Computed values

## NaZnN in Pmn21
r²SCANh results
total magnetic moment per formula unit: 0.00 μB